When substitutional Y on the Sn site (Y_Sn) in cassiterite (SnO₂) is calculated with r2SCAN with HSE06 band edges (remark: further charges may be stable), the zero-phonon line for electron capture in charge state 0 is 1.97 eV, the reorganisation energy λ for electron capture by a centre of charge 0 is 1.07 eV, the mean phonon energy Eph for capture of an electron by the 0 charge state is 50 meV, the lower bound on the Huang–Rhys factor S for electron capture in charge state 0 is 21.3, the classical NMP barrier (e⁻ capture, initial charge state 0) is 0.19 eV and the PL band maximum ħω_max for radiative capture of a CBM electron in charge state 0 is 0.90 eV.
We ran r2SCAN with HSE06 band edges on substitutional Cr on the Sb site (Cr_Sb) in K₂AgSb₃O₉ (Pn3̄) and found that its ZPL position for hole capture by a center of charge -1 is 1.62 eV, its lattice relaxation energy for hole capture by the -1 charge state is 0.50 eV and its PL peak position for radiative hole capture by the -1 charge state is 1.12 eV.
When O vacancy in TiGe2O6 (C2/c) (site 8f at 0.14 0.23 0.24) is calculated with r2SCAN with HSE06 band edges, the ZPL position for hole capture by a center of charge -1 is 4.24 eV, the lattice relaxation energy for hole capture by the -1 charge state is 0.73 eV, the ⟨ħω⟩ (h⁺ capture, initial q = -1) is 83 meV, the lower-bound Huang-Rhys factor for capture of a hole by the defect with charge -1 is 8.7, the classical barrier for nonradiative hole capture in charge state -1 is 4.26 eV and the PL peak position for radiative hole capture by the -1 charge state is 3.52 eV.
When an Al antisite on the Sb site (Al_Sb) in wurtzite AlSb is calculated with r2SCAN+rVV10 with HSE06 band edges (remark: further charges may be stable), the ZPL position for hole capture by a center of charge -2 is 0.84 eV, the lattice relaxation energy for hole capture by the -2 charge state is 0.15 eV, the ⟨ħω⟩ (h⁺ capture, initial q = -2) is 32 meV, the lower-bound Huang-Rhys factor for capture of a hole by the defect with charge -2 is 4.7, the classical barrier for nonradiative hole capture in charge state -2 is 0.82 eV and the PL peak position for radiative hole capture by the -2 charge state is 0.70 eV.
When the H interstitial (Hᵢ) in DyPS₄ (I4₁/acd) is calculated with r2SCAN with HSE06 band edges, the ZPL position for hole capture by a center of charge -1 is 1.94 eV, the lattice relaxation energy for hole capture by the -1 charge state is 1.16 eV, the PL peak position for radiative hole capture by the -1 charge state is 0.78 eV and the 300 K emission peak width (FWHM) for capture of a VBM hole by the -1 charge state is 0.61 eV.
When interstitial O in Ca5ZnO6 (C2/m) is calculated with r2SCAN with HSE06 band edges, the ZPL position for hole capture by a center of charge -1 is 3.05 eV, the lattice relaxation energy for hole capture by the -1 charge state is 2.00 eV, the ⟨ħω⟩ (h⁺ capture, initial q = -1) is 34 meV, the lower-bound Huang-Rhys factor for capture of a hole by the defect with charge -1 is 58.0, the classical barrier for nonradiative hole capture in charge state -1 is 0.14 eV and the PL peak position for radiative hole capture by the -1 charge state is 1.05 eV.
When a Hg vacancy (V_Hg) in Hg₃CdS₄ (Pmn2₁) (2a site at (0, 0.17, 0)) is calculated with r2SCAN+rVV10 with HSE06 band edges (remark: further charges may be stable), the zero-phonon line for electron capture in charge state +1 is 0.64 eV, the reorganisation energy λ for electron capture by a centre of charge +1 is 0.58 eV, the mean phonon energy Eph for capture of an electron by the +1 charge state is 33 meV and the classical NMP barrier (e⁻ capture, initial charge state +1) is 0.00 eV.
We ran r2SCAN with HSE06 band edges on the H interstitial (Hᵢ) in Ge₃Si₁₃ (P1) and found that its zero-phonon line for electron capture in charge state 0 is 0.63 eV and its reorganisation energy λ for electron capture by a centre of charge 0 is 0.65 eV.